First-principles data

Compound  Symmetry  Theory  Remark  Result
trigonal Ti2Nb3Mo4  No. 164  DFT-r2SCAN  -  unit-cell volume (9 atoms) 148.0 Å³
tetragonal Cs2Rb2OIBr  No. 107  DFT-r2SCAN  -  cell volume (Z = 2) 580.3 Å³; volume per atom 41.45 Å³
monoclinic Pb4SnSTe2Se2  No. 12  DFT-PBEsol  -  cell volume V 589.9 Å³; number of atoms in the cell 20
orthorhombic AgCd2AlS4  No. 40  PET-OMat-S (machine-learned potential)  -  unit-cell volume (32 atoms) 766.4 Å³; volume per atom 23.95 Å³
tetragonal In2GaAl2N5  No. 119  DFT-PBEsol  -  volume of the unit cell 249.8 Å³; number of atoms in the cell 20
tetragonal YPO4  -  SevenNet-0 (machine-learned potential)  -  unit cell volume 295.8 Å³; number of formula units Z 4
tetragonal Ba3GaO5  No. 140  MACE-MPA-0 (machine-learned potential)  -  cell volume V 652.3 Å³; number of formula units Z 4
orthorhombic Fe2MnPd  No. 65  PET-OMat-S (machine-learned potential)  not the ground state  conventional cell volume (8 atoms) 102.1 Å³
monoclinic HgPtO2  No. 12  optB86b-vdW  -  volume of the unit cell (8 atoms) 120.9 Å³
cubic perovskite BaNbO3  -  DFT-r2SCAN  -  unit-cell volume 68.90 Å³; number of formula units Z 1; volume per atom 13.78 Å³
hexagonal Nb4GaC2P  No. 187  TM  -  cell volume 110.9 Å³; number of atoms in the cell 8
PbCu16Be7Ge7SiTe32  P1  HSEsol  -  unit cell volume (Z = 1) 1620 Å³
RbSr3Ge2Ta2O12  Pn-3m  DFT-r2SCAN  -  volume of the conventional unit cell (Z = 2) 482.0 Å³
GaAlBi2  P3m1  MACE-MPA-0 (machine-learned potential)  -  volume of the conventional unit cell 132.1 Å³; number of formula units Z 1
In3GaO6  R3  SevenNet-l3i5+D3(BJ) (machine-learned potential)  -  cell volume V (hexagonal axes, 30 atoms) 365.5 Å³
hexagonal ScV2  No. 191  DFT (LDA)  -  unit cell volume 46.01 Å³; number of atoms in the cell 3
tetragonal La2Ir3CuGe4  No. 115  DFT-r2SCAN  -  conventional cell volume 187.5 Å³; number of formula units Z 1
tetragonal SmSb2O4Cl  No. 123  SOGGA  -  conventional cell volume 122.5 Å³; number of formula units Z 1
rhombohedral MgSiSe3  No. 148  DFT-PBEsol  -  cell volume V (hexagonal axes, 30 atoms) 629.9 Å³; volume per atom 21.00 Å³
trigonal SnSi5C6  No. 156  DFT-r2SCAN  -  unit cell volume 134.7 Å³; number of atoms in the cell 12; volume per atom 11.23 Å³
PrRh6Ge4  P-6m2  DFT-r2SCAN  -  unit cell volume 172.2 Å³; number of atoms in the cell 11
monoclinic GeS2O6  No. 14  SevenNet-l3i5 (machine-learned potential)  -  cell volume V (18 atoms) 255.6 Å³
LiZrRhSn  F-43m  HISS  -  unit-cell volume (16 atoms) 261.8 Å³
orthorhombic ordered Cd0.75Zn0.25Te  No. 38  DFT-r2SCAN  -  unit cell volume (16 atoms) 536.1 Å³; volume per atom 33.51 Å³
Heusler Ni2MnSn  No. 225  DFT-PBE  -  conventional cell volume (Z = 4) 222.2 Å³; volume per atom 13.89 Å³
tetragonal CaPr2Y2Pt2Bi  No. 121  DFT-r2SCAN  -  unit cell volume (32 atoms) 887.0 Å³
CdZn3S3Se  P3m1  DFT-PBEsol  -  conventional cell volume 170.7 Å³; number of atoms in the cell 8
orthorhombic MnFeO2(OH)2  No. 43  PBE+U  -  unit cell volume 556.2 Å³; number of atoms in the cell 64
Zn4S3Se  P3m1  PET-OMAD-S (machine-learned potential)  -  unit cell volume 159.9 Å³; number of formula units Z 1
orthorhombic PdAuSn8  No. 21  DFT-r2SCAN  -  unit cell volume (Z = 2) 496.3 Å³; volume per atom 24.82 Å³
tetragonal TiMn3Rh4  No. 123  DFT-r2SCAN  -  volume of the conventional unit cell 113.7 Å³; number of atoms in the cell 8; volume per atom 14.21 Å³
LiY2CuGe2  P-6m2  DFT-r2SCAN  -  unit cell volume 116.6 Å³; number of atoms in the cell 6